Within Stillinger-Weber (force field), Cd5ZnS5Se (P3m1) is found to have a volume of the conventional unit cell (12 atoms) of 292.9 Å³ and a volume per atom of 24.41 Å³.

Within r²SCAN, PtCuNi (F-43m) is found to have a volume of the conventional unit cell (Z = 4) of 176.4 Å³ and a volume per atom of 14.70 Å³.

TiNb2CN2 (P3m1) was studied in r2SCAN+rVV10, where its volume of the conventional unit cell (Z = 1) equals 64.29 Å³ and its volume per atom equals 10.71 Å³.

PdCuIn2 (P6_3/mmc) was studied in rev-vdW-DF2, where its volume of the conventional unit cell (8 atoms) equals 148.6 Å³ and its volume per atom equals 18.57 Å³.

skutterudite CoAs3 was studied in r2SCAN0, where its volume of the conventional unit cell equals 540.5 Å³ and its number of atoms in the cell equals 32.

InAl3P3As (P3m1) was studied in PET-MAD-S 1.6 (machine-learned potential), where its volume of the conventional unit cell (8 atoms) equals 179.1 Å³.

HfTeF2 (Pmmn) was studied in r²SCAN, where its volume of the conventional unit cell (Z = 2) equals 122.1 Å³ and its volume per atom equals 15.26 Å³.

Sr2NCl (P6_3/mmc) was studied in GGA-PBEsol, where its volume of the conventional unit cell (8 atoms) equals 180.1 Å³.